Computed values

Task: estimate the DFT (PBE) result for Mg$_3$SbO$_6$ (R3).
Answer: max. atomic moment 0.20 μB, saturation magnetisation μ_0M_s 0.10 T, magnitude of the spin polarization at the Fermi level 100 % and energetic preference for ferromagnetism over the lowest-lying alternative ordering 8 meV per magnetic atom